Simulation summary

SnSiGeO6 in P1; vdW-DF; cell volume: 133.7 Å³; number of atoms in the cell: 9
BST 50/50 (BaSrTi2O6) in R3m; rigid-ion Morse (force field) (remark: doubtful); cell volume (hexagonal axes, 30 atoms): 373.9 Å³
Mg4Ag2Au4InPb in P2/m; r2SCAN; cell volume: 228.1 Å³; number of atoms in the cell: 12
V5CoPb2 in P-4m2; r2SCAN; cell volume: 121.3 Å³; number of atoms in the cell: 8; volume per atom: 15.17 Å³
La3SnO in Pm-3m; BEEF-vdW; cell volume (Z = 1): 131.8 Å³
CaPrMg4 in P4/nmm; r2SCAN; cell volume (12 atoms): 329.2 Å³; volume per atom: 27.43 Å³
BeCN2 in I-42d; PET-MAD-S 1.6 (machine-learned potential); cell volume (Z = 8): 302.4 Å³
wurtzite GaN in P63mc; PET-MAD-S 1.6+D3(BJ) (machine-learned potential); cell volume: 45.07 Å³; number of formula units Z: 2
VPd2Ag in Cmmm; PET-MAD-S 1.6 (machine-learned potential); cell volume (8 atoms): 120.5 Å³
TiMo in Cmmm; LAK; cell volume: 66.60 Å³; number of formula units Z: 2; volume per atom: 16.65 Å³
SnHfO4 in Cmmm; PET-MAD-S 1.6 (machine-learned potential); cell volume (Z = 2): 147.9 Å³
InNbF5 in Imma; r2SCAN; cell volume (Z = 4): 514.4 Å³; volume per atom: 18.37 Å³